Simulation summary

Q: What does r²SCAN give for a neutral Ba vacancy (VBa) in Ba2Ir3O9 (I23) (Ba-rich growth conditions)?
A: The E_f (unrelaxed) is 7.86 eV and the ΔM_tot is 1.3 Bohr magnetons.

Task: estimate the r²SCAN result for a neutral La vacancy (VLa) in T′-lanthanum cuprate (La-rich growth conditions).
Answer: E_f (unrelaxed) 14.80 eV

Task: estimate the r²SCAN+rVV10 result for a neutral As vacancy (VAs) in Sr3As4 (Fdd2) (Wyck. 16b, frac. coords. 0.09 0.5 0.0, As-rich environment).
Answer: E_f (unrelaxed) 1.80 eV and ΔM_tot 1 Bohr magnetons

Task: estimate the r²SCAN result for a neutral B vacancy (VB) in W2FeB2 (P4/mbm) (B-rich growth conditions).
Answer: E_f (unrelaxed) 1.45 eV and ΔM_tot 0.2 Bohr magnetons

Task: estimate the r²SCAN result for a neutral Ti vacancy (VTi) in Sc2Ti2GeSi (P4mm) (Ti-rich growth conditions).
Answer: E_f (unrelaxed) 2.64 eV and ΔM_tot 1.1 Bohr magnetons

Q: What does r²SCAN give for a neutral Ti vacancy (VTi) in B27 titanium monosilicide (Ti-rich growth conditions)?
A: The E_f (unrelaxed) is 3.65 eV and the ΔM_tot is 0.0 Bohr magnetons.

Q: What does r²SCAN give for a neutral Ni vacancy (VNi) in NiGa5 (I4/mcm) (Ni-rich growth conditions)?
A: The E_f (unrelaxed) is 1.88 eV and the ΔM_tot is 0.0 Bohr magnetons.

Task: estimate the r²SCAN result for a neutral Y vacancy (VY) in Y3Co2Ge3 (Cmcm) (Wyckoff 4c, x = 0, y = 0.14, z = 0.25, yttrium-rich).
Answer: E_f (unrelaxed) 3.38 eV and ΔM_tot 0.7 Bohr magnetons

Q: What does r²SCAN give for a neutral Co vacancy (VCo) in Co3Si (P6_3/mmc) (Co-rich growth conditions)?
A: The E_f (unrelaxed) is 1.21 eV and the ΔM_tot is -1.2 Bohr magnetons.

Task: estimate the r²SCAN+rVV10 result for a neutral Mg vacancy (VMg) in MgHgSe2 (P3m1) (Mg-rich growth conditions).
Answer: E_f (unrelaxed) 5.30 eV and ΔM_tot 0.0 Bohr magnetons

Task: estimate the r²SCAN result for a neutral W vacancy in Y2WO6 (P2/c) (W-rich).
Answer: E_f (unrelaxed) 19.39 eV and ΔM_tot 0.0 Bohr magnetons

Q: What does r²SCAN give for a neutral Si vacancy (VSi) in Al2SiO5 (Pnnm) (Si-rich growth conditions)?
A: The E_f (unrelaxed) is 16.01 eV and the ΔM_tot is 2 Bohr magnetons.

Q: What does r²SCAN give for a neutral O vacancy in Sr2InTaO6 (P21/c) (site 4e at 0.19 0.02 0.26, O-rich)?
A: The E_f (unrelaxed) is 6.24 eV and the ΔM_tot is 0.0 Bohr magnetons.

Q: What does r²SCAN give for a neutral Zn vacancy (VZn) in ZnBe3Se4 (P-43m) (Zn-rich growth conditions)?
A: The E_f (unrelaxed) is 3.81 eV and the ΔM_tot is 2 Bohr magnetons.

Task: estimate the r²SCAN result for a neutral Mg vacancy (VMg) in double perovskite Ba2MgMoO6 (Mg-rich growth conditions).
Answer: E_f (unrelaxed) 10.18 eV and ΔM_tot 0.0 Bohr magnetons

Task: estimate the r²SCAN result for a neutral Ba vacancy (VBa) in BaNi6B4 (P-3m1) (Ba-rich growth conditions) (remark: Another defect let the crystal relax to a form that is 40 meV per atom lower, so the crystal is unstable at 0 K, and these numbers are for the undistorted form).
Answer: E_f (unrelaxed) 4.27 eV and ΔM_tot 0.0 Bohr magnetons

Task: estimate the r²SCAN result for a neutral O vacancy (VO) in B-type aluminum metaphosphate (P2_1/c) (4e site (0.07, 0.15, 0.14), under O-rich conditions).
Answer: E_f (unrelaxed) 5.04 eV and ΔM_tot 0.0 Bohr magnetons